DFT results

Within r2SCAN+U+rVV10, a neutral O-site vacancy (v_O) in MoO5V (space group P4/n) (O-rich chemical potential, lattice site 2c, frac. coords. [0.25, 0.25, 0.73]) is found to have a change of net moment of 2 μB.
Within r2SCAN shifted to the HSE06 gap, GeNa2O5Sn (space group P4/nmm) is found to have an onset of direct absorption at 1 per μm of 3.77 eV, a theoretical onset above band gap of 0.03 eV, an onset of direct absorption at 10 per μm of 4.90 eV, a direct absorption at 589 nm of 0.00 per μm and an efficiency of an ideal solar cell 0.5 μm thick by direct absorption of 0.3 %.
La2Ti2O7 (space group P21) was studied in r2SCAN, where its hydrostatic bulk modulus equals 137 GPa.
RhTa2V (space group Ama2) was studied in r2SCAN, where its mean Bader charge (Ta) equals 0.58 e, its mean Bader charge (V) equals 0.73 e and its mean Bader charge (Rh) equals -1.89 e.
Within PBEsol, for the best-conducting or the mean polarisation, Au3In2Pr (space group P63/mmc) (wavelength: 633, thickness: 10) (remark: above a zero of ε1 at 0.62 eV that is too damped to count) is found to have an energy of the lowest plasmon for the best-conducting or the mean polarisation of 11.23 eV.
Within r2SCAN, RbNa2BN2 (space group I4/mmm) is found to have a density of 3.003 g/cm³, a mean distance to the nearest neighbour of 2.004 Å, a lattice constant a of 4.346 Å, a lattice constant c of 9.973 Å and a mean distance from the Rb site to its 20 nearest neighbours of 3.279 Å.
Within r2SCAN with HSE06 band edges, an O-site vacancy (V_O) in FO4PZr (space group C2/c) (8f position, fractional coordinates 0.16, 0.01, 0.41, synthesis conditions most favouring the defect) is found to have a formation energy with Fermi level in mid gap of 1.21 eV.
Within r2SCAN, B2CFe2Sc (space group I4/mmm) is found to have a states at the Fermi level per eV per atom of its element (Sc 3d) of 0.24, a states at the Fermi level per eV per atom of its element (Fe 3d) of 0.50, a states at the Fermi level per eV per atom of its element (B 2p) of 0.13 and a states at the Fermi level per eV per atom of its element (C 2p) of 0.097.
Y4IrSeS2 (space group P2/m) was studied in r2SCAN, where its unscreened plasma energy of free electrons equals 3.12 eV, its least unscreened plasma energy over polarisations equals 2.97 eV, its lowest plasmon equals 16.17 eV, its sunlight absorbed by an opaque piece equals 59 %, its daylight through a 10 nm film equals 56 % and its width of hyperbolic range equals 0.00 eV.
Within r2SCAN, a randomly mixed alloy of ZnxNi1−xO (x = 0.75) (space group P63mc) is found to have a formation energy of -1.4 eV/atom.
Within HSE06+BSE, Ca3F8Pb (space group Pm-3m) is found to have a binding energy of the lowest direct exciton of 1.449 eV, an energy of the lowest bright exciton of 5.624 eV and a refractive index at 589 nm with excitons of 1.681.
The (310) facet of G-phase Al12Mn (top layer Al, then 2 Al) was studied in r2SCAN, where its tensile surface stress averaged over directions equals 1.1 N/m.
Within r2SCAN, the dilute limit of Co doping in As2Cr3O2Sr2 (space group I4/mmm) (remark: it replaces Cr) is found to have a heat of solution at saturation of 0.16 eV, a change of volume of -1.3 Å³ per solute atom and a solute moment of 1.8 μB.
CsInPuSe3 (space group P21/m) was studied in r2SCAN+rVV10, where its states at Fermi level with spin-orbit coupling equals 0.38 per eV per atom.
Sr2Zn3InGe4 (space group P-4m2) was studied in r2SCAN, where its formation energy equals -0.4 eV/atom.
Within r2SCAN+rVV10, AsBaMgSbSr (space group Cmc21) is found to have a vibrational free energy (50 K) of 22 meV/atom, a vibrational free energy (100 K) of 17 meV/atom, a vibrational free energy (200 K) of -9 meV/atom, a vibrational free energy (298 K) of -46 meV/atom, a vibrational free energy (600 K) of -202 meV/atom and a vibrational free energy (1000 K) of -470 meV/atom.